Simulation summary

Q: What does DFT-r2SCAN give for LiMoN2 (R3m)?
A: The volume of the unit cell (hexagonal axes, 12 atoms) is 115.9 Å³.

Q: What does DFT-r2SCAN give for Sr2P6O17 (P2_1)?
A: The unit cell volume (50 atoms) is 665.0 Å³.

Q: What does PET-OMAD-S (machine-learned potential) give for HfTa2Nb2C5 (Imm2)?
A: The unit cell volume (Z = 2) is 223.9 Å³.

Q: What does DFT-r2SCAN give for Na2Ba4(O2)5 (C2/m)?
A: The unit cell volume (Z = 2) is 504.6 Å³.

Q: What does r2SCAN+SOC give for Si4Ge3Sn (R3m)?
A: The unit cell volume (hexagonal axes, 24 atoms) is 545.6 Å³ and the volume per atom is 22.73 Å³.

Task: estimate the DFT-r2SCAN result for full-Heusler ScCo2Ge.
Answer: volume of the unit cell (16 atoms) 210.6 Å³

Task: estimate the HISS result for Hf5TiPdSb (Pmm2).
Answer: volume of the unit cell 161.1 Å³ and number of formula units Z 1

Task: estimate the SevenNet-0 (machine-learned potential) result for Mg2CdCaTe4 (Cm).
Answer: conventional cell volume (16 atoms) 599.5 Å³